DFT-r2SCAN predicts that orthorhombic Ca2CoRh4B4 (space group Fmmm, #69) has an average partial charge on calcium by Bader partitioning of 1.40 e, an average partial charge on cobalt by Bader partitioning of -0.16 e, an average partial charge on rhodium by Bader partitioning of -0.49 e and an average partial charge on boron by Bader partitioning of -0.17 e. r2SCAN with HSE06 band edges predicts that magnesium on the silver site (Mg_Ag) in tetragonal AgMg2GaS4 (space group I-42m, #121) (in the growth that favours it most) (remark: further charges may be stable) has a formation energy ΔEf with the Fermi level at the center of the bandgap of 0.23 eV. DFT-r2SCAN predicts that the 121Sb Mössbauer spectrum of AcAuSbH (space group P3m1) has a Sb isomer shift relative to InSb of 1.48 mm/s, an e²qQ for Sb of 6.31 mm/s, a zz component of the Sb electric-field-gradient tensor in its principal axis system of -14.4 ×10²¹ V/m² and a ηQ(Sb) of 0.00. DFT-r2SCAN predicts that hexagonal Fe3GaSi2 (space group P6/mmm, #191) (+0.8% biaxial strain in the (0001) plane) has a lattice constant a of 4.955 Å, a cell parameter along the c axis of 3.856 Å, a crystallographic density Dx of 5.942 g/cm³, a mean NN distance of 2.414 Å, a minimum distance from Si to its nearest neighbors of 2.401 Å and a maximum distance from Si to its first-shell neighbors of 2.401 Å. HSE06+BSE gives rhombohedral CaB2GeO6 (space group R-3, #148) an EB of the lowest-lying direct exciton of 0.949 eV, a first bright exciton energy EX of 6.083 eV and a refractive index at 589 nm including excitonic effects of 1.829. DFT-r2SCAN gives tetragonal Sc5Bi4Se (space group I4/mmm, #139) an unscreened plasma energy ħω_pl of 2.6 eV, a Fermi velocity vF (rms) of 0.48 ×10⁶ m/s, a spin-summed density of states at the Fermi energy of 0.29 per eV per atom, a λ of 0.37, a λtr of 0.48 and a phonon energy ħω where cumulative λtr(ω) reaches λtr/2 of 9.1 meV. DFT-r2SCAN predicts that tetragonal Rh4IrPt4 (space group I4/mmm, #139) has a compression modulus of 290 GPa. DFT-HSE06 gives a thallium vacancy defect (Vac_Tl) in orthorhombic TlHCO2 (thallium formate) (space group Pnna, #52) an E(+/-) - E_VBM of 1.90 eV and an E_CBM - E(+/-) of 2.51 eV. optB88-vdW gives orthorhombic TiHf2 (space group Cmmm, #65) (remark: doubtful: it includes the strain energy of another functional's geometry) an enthalpy of formation of 0.1 eV atom⁻¹. r2SCAN+rVV10 with HSE06 band edges gives Pnnm RuP2(101) on Pnnm FeAs2(101) a valence-band offset (RuP2 minus FeAs2) of 0.0315 eV and a conduction-band offset (RuP2 minus FeAs2) of -0.246 eV. DFT-r2SCAN gives ScAsTe (space group P213) an enthalpy of formation of -1.0 eV atom⁻¹. r2SCAN+U gives ilmenite-type MnGeO3 (space group R-3) a zz component of the Mn electric-field-gradient tensor in its principal axis system of 1.52 ×10²¹ V/m², a ηQ(Mn) of 0.00, a magnitude of the Mn quadrupole coupling constant of 12.1 MHz, a frequency of the uppermost Mn NQR line of 3.64 MHz, a zz component of the Ge electric-field-gradient tensor in its principal axis system of 1.55 ×10²¹ V/m² and a ηQ(Ge) of 0.00. r2SCAN+rVV10 gives Pm-3m TmTl(100) on 4H SiC(11-20) a minimum atom–atom distance between film and substrate of 2.34 Å and an interface dipole Δ of -1.87 eV. DFT-r2SCAN gives tetragonal ScMg2ZrCu2Au2 (space group P-4m2, #115) an imaginary part of the interband dielectric function at 3 eV of 8.6 and an imaginary part of the interband dielectric function at 5 eV of 8.8. r2SCANh gives Sr3Sn2O7 (space group Cmc21) a calculated Eg^dir of 4.24 eV, a crystallographic density Dx of 6.02 g/cm³ and a decomposition energy (negative if stable) of 0 meV per atom. r2SCAN+rVV10 predicts that the β-antimony tribromide(011) surface has a γ_surf of 0.2 J m⁻². HSE06+D3(BJ) gives monoclinic AsSeCl (space group C2/m, #12) (at 1 GPa) a lowest Γ-point phonon frequency excluding acoustic modes (imaginary reported as negative) of 64.18 cm⁻¹. r2SCAN with HSE06 band edges gives a magnesium dopant on a bismuth site (Mg_Bi) in ε-bismuth oxide (in the growth that favours it most) a formation energy at the VBM for charge state +1 of 1.94 eV, a formation energy at the VBM for charge state 0 of 2.42 eV and a formation energy at the VBM for charge state -1 of 3.14 eV. DFT-r2SCAN gives orthorhombic MgAg2In2 (space group Pmmn, #59) an imaginary part of the interband dielectric function at 0.5 eV of 39, an imaginary part of the interband dielectric function at 0.75 eV of 30, an imaginary part of the interband dielectric function at 1 eV of 23, an imaginary part of the interband dielectric function at 1.25 eV of 22, an imaginary part of the interband dielectric function at 1.5 eV of 24 and an imaginary part of the interband dielectric function at 2 eV of 24. DFT-r2SCAN predicts that monoclinic MnGe13Si17P (space group Pm, #6) has an average atomic basin volume of manganese from Bader analysis of 15.2 Å³, an average atomic basin volume of germanium from Bader analysis of 22.8 Å³, an average atomic basin volume of silicon from Bader analysis of 20.0 Å³ and an average atomic basin volume of phosphorus from Bader analysis of 25.7 Å³. DFT-HSE06 predicts that monoclinic HfB (hafnium monoboride) (space group P21/m, #11) has a cell volume per atom of 13 Å3/atom. DFT-r2SCAN predicts that hexagonal Ti3Pd2Sn3 (space group P-62m, #189) has a worst-axis ρ0λ of 34.7 ×10⁻¹⁶ Ω m². DFT-r2SCAN predicts that Pd4AuGa (space group Cmmm) has a PDOS(EF) of palladium 4d orbitals per eV per atom of Pd of 0.35, a PDOS(EF) of gold 5d orbitals per eV per atom of Au of 0.15, a PDOS(EF) of gallium 4s orbitals per eV per atom of Ga of 0.11 and a PDOS(EF) of gallium 4p orbitals per eV per atom of Ga of 0.18. r2SCAN+SOC predicts that Sc4FeRh5 (space group P4/mmm) has a magnetocrystalline anisotropy energy per unit volume of -0.67 MJ/m³ and a magnetocrystalline energy of -0.67 meV per magnetic atom.